Simulation summary

Task: estimate the r2SCAN result for type K europium disilicate.
Answer: convex hull distance ΔE_hull 17 meV atom⁻¹, atomization energy per atom 6.21 eV per atom and density ρ 5.90 g/cm³
Experimentally, Eu2Si2O7 (type B (triclinic), P-1) has a density of 5.62 g/cm³ (powder, X-ray density).

Task: estimate the r²SCAN+U result for CdMn2O4 (I41/amd).
Answer: convex hull distance ΔE_hull 0.0 meV atom⁻¹ and density ρ 5.66 g/cm³

Q: What does r²SCAN+rVV10 give for Rb3Y3US8 (R-3m)?
A: The convex hull distance ΔE_hull is 8 meV atom⁻¹, the atomization energy per atom is 5.17 eV per atom and the density ρ is 3.91 g/cm³.

Q: What does r²SCAN+rVV10 give for Rb3MnSc3S8 (R-3m, rhombohedral)?
A: The convex hull distance ΔE_hull is 34 meV atom⁻¹, the atomization energy per atom is 4.63 eV per atom and the density ρ is 3.17 g/cm³.

Q: What does r2SCAN give for Y4O4S3 (Amm2, orthorhombic)?
A: The convex hull distance ΔE_hull is 27 meV atom⁻¹, the atomization energy per atom is 6.51 eV per atom and the density ρ is 4.61 g/cm³.

Task: estimate the r2SCAN result for CuGaF5 (Immm, orthorhombic).
Answer: convex hull distance ΔE_hull 62 meV atom⁻¹, atomization energy per atom 3.97 eV per atom and density ρ 4.42 g/cm³

Task: estimate the r2SCAN result for K4Zn2SnGe (Amm2, orthorhombic).
Answer: convex hull distance ΔE_hull 0.0 meV atom⁻¹, atomization energy per atom 1.92 eV per atom, density ρ 2.98 g/cm³ and spin-orbit-corrected formation energy per atom -0.231 eV per atom

Q: What does r²SCAN+rVV10 give for BaAg2GeSe2S2 (Fmm2)?
A: The convex hull distance ΔE_hull is 9 meV atom⁻¹, the atomization energy per atom is 3.90 eV per atom and the density ρ is 5.44 g/cm³.

Q: What does r2SCAN give for Ga5O7(OH) (P6_3mc, hexagonal)?
A: The convex hull distance ΔE_hull is 10 meV atom⁻¹, the atomization energy per atom is 4.78 eV per atom and the density ρ is 5.96 g/cm³.

Q: What does r²SCAN+rVV10 give for Bi4CdSe7 (P-3m1, trigonal)?
A: The convex hull distance ΔE_hull is 3 meV atom⁻¹, the atomization energy per atom is 3.02 eV per atom, the density ρ is 7.43 g/cm³ and the spin-orbit-corrected formation energy per atom is -0.396 eV per atom.

Q: What does r²SCAN+rVV10 give for RbCrP2Se2S5 (C2, monoclinic)?
A: The convex hull distance ΔE_hull is 0.0 meV atom⁻¹, the atomization energy per atom is 3.62 eV per atom and the density ρ is 3.19 g/cm³.

Task: estimate the r²SCAN+U result for NiPdO3 (C2/c).
Answer: convex hull distance ΔE_hull 151 meV atom⁻¹ and density ρ 6.29 g/cm³

Task: estimate the r²SCAN+rVV10 result for AcSeS (P2_1/c, monoclinic).
Answer: convex hull distance ΔE_hull 0.0 meV atom⁻¹, atomization energy per atom 5.37 eV per atom, density ρ 7.05 g/cm³ and spin-orbit-corrected formation energy per atom -2.158 eV per atom

Q: What does r2SCAN give for Cs2AgPdO4 (Amm2)?
A: The convex hull distance ΔE_hull is 42 meV atom⁻¹, the atomization energy per atom is 3.30 eV per atom and the density ρ is 4.68 g/cm³.

Task: estimate the r2SCAN result for La3Ti2TaO11 (Pmc2_1, orthorhombic).
Answer: convex hull distance ΔE_hull 7 meV atom⁻¹, atomization energy per atom 7.14 eV per atom, density ρ 6.51 g/cm³ and spin-orbit-corrected formation energy per atom -3.590 eV per atom

Q: What does r²SCAN+rVV10 give for AuAlTe2 (Pccm)?
A: The convex hull distance ΔE_hull is 32 meV atom⁻¹, the atomization energy per atom is 3.46 eV per atom, the density ρ is 6.42 g/cm³ and the spin-orbit-corrected formation energy per atom is -0.295 eV per atom.

Q: What does r2SCAN give for GaVSe3 (Pnma, orthorhombic)?
A: The convex hull distance ΔE_hull is 18 meV atom⁻¹, the atomization energy per atom is 3.85 eV per atom and the density ρ is 4.90 g/cm³.

Q: What does r²SCAN+rVV10 give for Ga2Po5 (I4/m, tetragonal)?
A: The convex hull distance ΔE_hull is 0.0 meV atom⁻¹, the atomization energy per atom is 2.78 eV per atom, the density ρ is 8.26 g/cm³ and the spin-orbit-corrected formation energy per atom is -0.097 eV per atom.

Q: What does r²SCAN+U give for FeRhTeO6 (P4_2nm, tetragonal)?
A: The convex hull distance ΔE_hull is 0.0 meV atom⁻¹, the density ρ is 6.49 g/cm³ and the spin-orbit-corrected formation energy per atom is -1.299 eV per atom.

Task: estimate the r2SCAN result for LiTlO2 (I4_1/amd, tetragonal).
Answer: convex hull distance ΔE_hull 41 meV atom⁻¹, atomization energy per atom 3.57 eV per atom, density ρ 8.46 g/cm³ and spin-orbit-corrected formation energy per atom -1.214 eV per atom

Q: What does r²SCAN+rVV10 give for K3Y2BiS6 (C2/m, monoclinic)?
A: The convex hull distance ΔE_hull is 0.0 meV atom⁻¹, the atomization energy per atom is 4.50 eV per atom, the density ρ is 3.72 g/cm³ and the spin-orbit-corrected formation energy per atom is -1.760 eV per atom.

Q: What does r²SCAN+rVV10 give for LaSeF (lanthanum fluoride selenide) (Pnma, orthorhombic)?
A: The convex hull distance ΔE_hull is 104 meV atom⁻¹, the atomization energy per atom is 5.88 eV per atom and the density ρ is 5.22 g/cm³.

Q: What does r²SCAN+rVV10 give for Na2LiBiI6 (R3, rhombohedral)?
A: The convex hull distance ΔE_hull is 19 meV atom⁻¹, the atomization energy per atom is 2.57 eV per atom, the density ρ is 4.60 g/cm³ and the spin-orbit-corrected formation energy per atom is -1.011 eV per atom.

Task: estimate the r2SCAN result for Sc2S3 (C2/c).
Answer: convex hull distance ΔE_hull 29 meV atom⁻¹, atomization energy per atom 5.55 eV per atom and density ρ 2.91 g/cm³
Measurements on Sc2S3 (Fddd) find a cohesive energy of 5.71 eV per atom (heats of formation). Measurements on Sc2S3 (orthorhombic, Fddd) find a density of 2.91 g/cm³ (298 K).